Calculated properties

formula; symmetry; system; expt.; functional; remark; result
Na2AgP; Cmcm; -; -; r²SCAN; -; formation energy per atom -0.4 eV/atom
Hg2PbO4; C2/m, #12; -; -; HSE; -; computed energy band gap 0.9 eV
CaPtFeSi2; I-4m2; -; -; PET-OMat-S (machine-learned potential); -; formation energy per atom -0.7 eV/atom
Rb2VF4; I4/mmm; -; -; r²SCAN+U; -; "hull distance 0.0 meV atom⁻¹; density ρ 4.10 g cm⁻³"
CeRb2Br4Cl2; C2/m, #12; -; -; r²SCAN+rVV10; -; "bromine electric field gradient (Vzz) 7.67 ×10²¹ V/m²; Br quadrupolar asymmetry parameter ηQ 0.48; absolute value of eQV_zz/h at the bromine nucleus 57.3 MHz; highest pure quadrupole resonance frequency of bromine 29.7 MHz; chlorine electric field gradient (Vzz) 3.33 ×10²¹ V/m²; Cl quadrupolar asymmetry parameter ηQ 0.70"
VWMo2; Fm-3m; -; -; PBEsol+SOC; -; "superconducting critical temperature Tc at μ* = 0.10 0.00 K; superconducting critical temperature Tc at μ* = 0.16 0.00 K"
AcK2SbSe4; P2/m, #10; -; -; PET-OMat-S (machine-learned potential); -; formation energy per atom -1.2 eV/atom
MgN2O6; Pa-3, #205; -; -; HSE; -; "computed Eg (direct) 5.95 eV; computed band gap with SOC 5.95 eV"
Sn2CaO5; P-1, #2; conduction electrons; -; HSE06+SOC; -; "maximum power factor divided by relaxation time at room temperature 2.4 ×10¹⁰ W/(m K² s); maximum power factor divided by relaxation time at 600 K 6.6 ×10¹⁰ W/(m K² s); maximum power factor divided by relaxation time at 900 K 12 ×10¹⁰ W/(m K² s)"
Co2Cr2SiGe; P-3m1, #164; superlattice with a 2 + 2 repeat; -; PET-OMat-S (machine-learned potential); -; "Hill shear modulus 59.44 GPa; aggregate Young's modulus Y (VRH) 159.7 GPa; Hill-averaged Poisson ratio 0.344; longitudinal acoustic velocity (polycrystalline average) 5.751 km s⁻¹; vt (polycrystal) 2.808 km s⁻¹; Debye temperature from elastic constants 412.0 K"
VYO3; Imma, #74; -; -; r²SCAN+U; -; formation energy per atom -3.2 eV/atom
Heusler InPd2Hf; -; -; band gap = 0 eV (Heusler, a metal, no gap); HSE; -; computed energy band gap 0.0 eV
CdCuTlS2; P2/c, #13; -; -; r²SCAN+rVV10; -; "electron m* at 9° relative to the c axis 0.31 m0; effective electron mass in the b direction 0.33 m0; electron mass in a direction 9° away from the perpendicular to the b–c plane 0.99 m0"
Ag2Pd(NO2)4; P21/c; (010) surface, ending in Ag over O (out of NO2), O, NO (out of NO2), N, O and Pd, from the bulk band edges; -; r²SCAN; -; surface ionization energy 5.2 eV
K2SiO2(NH2)2; P21/c; holes; -; r²SCAN+SOC; The holes are so heavy that they may hop rather than move in bands, which the calculation assumes; "maximum power factor divided by relaxation time at room temperature 6.0 ×10¹⁰ W/(m K² s); maximum power factor divided by relaxation time at 600 K 6.3 ×10¹⁰ W/(m K² s); maximum power factor divided by relaxation time at 900 K 5.9 ×10¹⁰ W/(m K² s)"
UCu2Li2Te4; C2/m, #12; -; -; r²SCAN+rVV10; -; "Cu 3d PDOS at EF (states/eV/Cu atom) 0.051; U 6d PDOS at EF (states/eV/U atom) 0.11; U 5f PDOS at EF (states/eV/U atom) 1.50; Te 5s PDOS at EF (states/eV/Te atom) 0.004; Te 5p PDOS at EF (states/eV/Te atom) 0.14"